First-principles data

Ag<sub>2</sub>CeK<sub>2</sub>Se<sub>4</sub> (space group C2/m, No. 12) was studied in r2SCAN+rVV10, where its energy above hull (E<sub>hull</sub>) equals 0.0 meV/atom, its cohesive energy per atom equals 3.84 eV per atom and its mass density equals 5.22 g/cm^3.
N<sub>2</sub>RaV (space group Cmce, No. 64) was studied in r²SCAN, where its energy above hull (E<sub>hull</sub>) equals 13 meV/atom, its cohesive energy per atom equals 5.12 eV per atom, its mass density equals 7.25 g/cm^3 and its E<sub>form</sub> (SOC) equals -1.188 eV per atom.
Ba<sub>4</sub>Ir<sub>3</sub>LaO<sub>12</sub> (space group C2/m, No. 12) was studied in r²SCAN, where its energy above hull (E<sub>hull</sub>) equals 0.0 meV/atom, its cohesive energy per atom equals 5.57 eV per atom, its mass density equals 7.89 g/cm^3 and its E<sub>form</sub> (SOC) equals -2.205 eV per atom.
Mg<sub>2</sub>Mn<sub>3</sub>O<sub>8</sub> (space group R-3m, No. 166) was studied in r2SCAN+U, where its energy above hull (E<sub>hull</sub>) equals 0.0 meV/atom and its mass density equals 4.29 g/cm^3.
Within r2SCAN+U, Gd<sub>2</sub>O<sub>7</sub>V<sub>2</sub> (space group Fd-3m, No. 227) is found to have an energy above hull (E<sub>hull</sub>) of 61 meV/atom and a mass density of 6.84 g/cm^3.
C<sub>7</sub>H<sub>4</sub>NO<sub>4</sub>Rh (space group P2<sub>1</sub>/c, No. 14) was studied in r2SCAN+rVV10, where its energy above hull (E<sub>hull</sub>) equals 318 meV/atom, its cohesive energy per atom equals 5.35 eV per atom and its mass density equals 2.33 g/cm^3.
Co<sub>3</sub>O<sub>6</sub>Tl (space group C2/m, No. 12) was studied in r2SCAN+U, where its energy above hull (E<sub>hull</sub>) equals 44 meV/atom, its mass density equals 7.16 g/cm^3 and its E<sub>form</sub> (SOC) equals -1.079 eV per atom.
Within r2SCAN+rVV10, Cl<sub>6</sub>Cs<sub>2</sub>EuSn (space group Fm-3m, No. 225) is found to have an energy above hull (E<sub>hull</sub>) of 48 meV/atom, a cohesive energy per atom of 3.67 eV per atom, a mass density of 3.60 g/cm^3 and an E<sub>form</sub> (SOC) of -2.141 eV per atom.
Within r2SCAN+rVV10, KAgTiSe3 (space group P21/m) is found to have an energy above hull (E<sub>hull</sub>) of 28 meV/atom, a cohesive energy per atom of 3.93 eV per atom and a mass density of 5.02 g/cm^3.
Within r2SCAN+rVV10, C13H9Cl2NO3S (space group P-1) is found to have an energy above hull (E<sub>hull</sub>) of 297 meV/atom, a cohesive energy per atom of 5.04 eV per atom and a mass density of 1.68 g/cm^3.
Within r²SCAN, O<sub>12</sub>Sc<sub>4</sub>Ti<sub>3</sub> (space group P1, No. 1) is found to have an energy above hull (E<sub>hull</sub>) of 16 meV/atom, a cohesive energy per atom of 6.98 eV per atom and a mass density of 4.21 g/cm^3.
NaIBr3 (space group P-1) was studied in r2SCAN+rVV10, where its energy above hull (E<sub>hull</sub>) equals 36 meV/atom, its cohesive energy per atom equals 2.12 eV per atom, its mass density equals 3.99 g/cm^3 and its E<sub>form</sub> (SOC) equals -0.715 eV per atom.
KBaPuO4 (space group I4mm) was studied in r2SCAN+U, where its energy above hull (E<sub>hull</sub>) equals 0.0 meV/atom and its mass density equals 6.40 g/cm^3.
Within r²SCAN, K<sub>2</sub>Na<sub>2</sub>NpO<sub>4</sub> (space group C2/m, No. 12) is found to have an energy above hull (E<sub>hull</sub>) of 41 meV/atom, a cohesive energy per atom of 4.37 eV per atom, a mass density of 4.44 g/cm^3 and an E<sub>form</sub> (SOC) of -2.197 eV per atom.
AcFN (space group C2/m, No. 12) was studied in r²SCAN, where its energy above hull (E<sub>hull</sub>) equals 53 meV/atom, its cohesive energy per atom equals 5.69 eV per atom, its mass density equals 8.55 g/cm^3 and its E<sub>form</sub> (SOC) equals -2.619 eV per atom.
RbLaBe2F8 (space group R-3) was studied in r²SCAN, where its energy above hull (E<sub>hull</sub>) equals 69 meV/atom, its cohesive energy per atom equals 5.33 eV per atom and its mass density equals 3.77 g/cm^3.
Within r2SCAN+U, CoF<sub>6</sub>Zn<sub>2</sub> (space group C2/c, No. 15) is found to have an energy above hull (E<sub>hull</sub>) of 84 meV/atom and a mass density of 4.87 g/cm^3.
CaAg4F6 (space group P1) was studied in r²SCAN, where its energy above hull (E<sub>hull</sub>) equals 52 meV/atom, its cohesive energy per atom equals 3.66 eV per atom and its mass density equals 6.16 g/cm^3.
Within r2SCAN+rVV10, Hg<sub>3</sub>S<sub>2</sub> (space group Fdd2, No. 43) is found to have an energy above hull (E<sub>hull</sub>) of 94 meV/atom, a cohesive energy per atom of 1.78 eV per atom, a mass density of 8.32 g/cm^3 and an E<sub>form</sub> (SOC) of -0.095 eV per atom.
In experiments on CaTeO3 (phase not stated), the formation enthalpy is -1123 kJ/mol. Within r2SCAN+rVV10, calcium tellurite (CaTeO<sub>3</sub>) (space group Pca2<sub>1</sub>, No. 29) is found to have an energy above hull (E<sub>hull</sub>) of 48 meV/atom, a cohesive energy per atom of 4.79 eV per atom, a mass density of 4.26 g/cm^3 and an E<sub>form</sub> (SOC) of -2.125 eV per atom.
Within r²SCAN, barium vanadate chloride (Ba<sub>5</sub>V<sub>3</sub>O<sub>12</sub>Cl) (space group P6<sub>3</sub>/m, No. 176) is found to have an energy above hull (E<sub>hull</sub>) of 0.0 meV/atom, a cohesive energy per atom of 5.98 eV per atom and a mass density of 4.71 g/cm^3.
BiCuOSe<sub>2</sub>Sr (space group P2<sub>1</sub>/m, No. 11) was studied in r²SCAN, where its energy above hull (E<sub>hull</sub>) equals 3 meV/atom, its cohesive energy per atom equals 3.95 eV per atom, its mass density equals 6.74 g/cm^3 and its E<sub>form</sub> (SOC) equals -1.255 eV per atom.
Within r2SCAN+rVV10, C<sub>14</sub>H<sub>18</sub>Br<sub>2</sub>N<sub>2</sub>O<sub>2</sub> (space group P2<sub>1</sub>/c, No. 14) is found to have an energy above hull (E<sub>hull</sub>) of 199 meV/atom, a cohesive energy per atom of 4.64 eV per atom and a mass density of 1.76 g/cm^3.
C4H10CdCl4F6N2 (space group C2/c) was studied in r2SCAN+rVV10, where its energy above hull (E<sub>hull</sub>) equals 91 meV/atom, its cohesive energy per atom equals 3.81 eV per atom and its mass density equals 2.34 g/cm^3.
Within r²SCAN, MgO<sub>4</sub>Rh<sub>2</sub> (space group Pnma, No. 62) is found to have an energy above hull (E<sub>hull</sub>) of 59 meV/atom, a cohesive energy per atom of 4.86 eV per atom and a mass density of 6.94 g/cm^3.
C<sub>12</sub>H<sub>16</sub>O<sub>6</sub> (space group P-1, No. 2) was studied in r2SCAN+rVV10, where its energy above hull (E<sub>hull</sub>) equals 197 meV/atom, its cohesive energy per atom equals 4.73 eV per atom and its mass density equals 1.43 g/cm^3.
In experiments on TlVO3 (Pbcm), the density is 6.09 g/cm³ (290 K). Within r²SCAN, TlVO3 (space group Pbcm) is found to have an energy above hull (E<sub>hull</sub>) of 2 meV/atom, a cohesive energy per atom of 5.16 eV per atom, a mass density of 6.05 g/cm^3 and an E<sub>form</sub> (SOC) of -2.063 eV per atom.
AgNa<sub>2</sub>Se<sub>6</sub>Y<sub>3</sub> (space group C2/m, No. 12) was studied in r2SCAN+rVV10, where its energy above hull (E<sub>hull</sub>) equals 17 meV/atom, its cohesive energy per atom equals 4.68 eV per atom and its mass density equals 5.03 g/cm^3.
Within r2SCAN+U, PbMgMn2F8 (space group Cmmm) is found to have an energy above hull (E<sub>hull</sub>) of 60 meV/atom, a mass density of 4.84 g/cm^3 and an E<sub>form</sub> (SOC) of -2.992 eV per atom.
Within r²SCAN, Be$_{2}$AgRb$_{3}$F$_{8}$ (space group No. 164) is found to have an energy above hull (E<sub>hull</sub>) of 11 meV/atom, a cohesive energy per atom of 4.43 eV per atom and a mass density of 4.02 g/cm^3.
BiTe2Br4 (space group P-1) was studied in r2SCAN+rVV10, where its energy above hull (E<sub>hull</sub>) equals 18 meV/atom, its cohesive energy per atom equals 2.45 eV per atom, its mass density equals 5.29 g/cm^3 and its E<sub>form</sub> (SOC) equals -0.477 eV per atom.
Within r2SCAN+U, CrO<sub>6</sub>Sr<sub>2</sub>Ta (space group I4/m, No. 87) is found to have an energy above hull (E<sub>hull</sub>) of 0.0 meV/atom, a mass density of 6.82 g/cm^3 and an E<sub>form</sub> (SOC) of -3.209 eV per atom.